Simulation summary

r2SCAN meta-GGA gives RbIn(OH)4 in I-4 a total magnetic moment per formula unit of 0.00 μB.
DFT (PBE) gives C14 FeBe2 in P63/mmc a total magnetic moment per formula unit of 1.8 μB.
DFT (PBE) gives Cu2ZnHfTe4 in P-42m a total magnetic moment per formula unit of 0.00 μB.
r2SCAN+U gives Cs2Cu3CoF10 in P-1 a total magnetic moment per formula unit of 0.00 μB.
r2SCAN meta-GGA predicts that Li2Cu2O3 in P-1 has a total magnetic moment per formula unit of 0.00 μB.
r2SCAN meta-GGA gives Ni4Pt3Zn in C2 a total magnetic moment per formula unit of 3.61 μB.
r2SCAN meta-GGA gives Sc2HfAl3 in Imma a total magnetic moment per formula unit of 0.79 μB.
r2SCAN+rVV10 gives Ir2GaAl in Fm-3m a total magnetic moment per formula unit of 0.00 μB.
DFT (PBE) gives Ca2MnCuO6 in P4/mmm (remark: another spin order may be lower) a total magnetic moment per formula unit of 2.29 μB.
r2SCAN meta-GGA gives TiCr2Ir3 in P4/mmm a total magnetic moment per formula unit of 0.00 μB.
r2SCANh predicts that nordenskiöldine (CaSn(BO3)2) has a total magnetic moment per formula unit of 0.00 μB.
r2SCAN+U predicts that Ba2In2O5 in Ima2 has a total magnetic moment per formula unit of 0.00 μB.
BEEF-vdW predicts that NiPt5 in P4/mmm (remark: doubtful) has a total magnetic moment per formula unit of 2.1 μB.
r2SCAN+D4 predicts that rock-salt UN (remark: in its own antiferromagnetic order) has a total magnetic moment per formula unit of 0.00 μB.
r2SCAN meta-GGA predicts that FeCoPdNi in Pmmm (remark: another spin order may be lower) has a total magnetic moment per formula unit of 5.79 μB.
r2SCAN meta-GGA predicts that MnPd7Au4 in P-1 has a total magnetic moment per formula unit of 0.00 μB.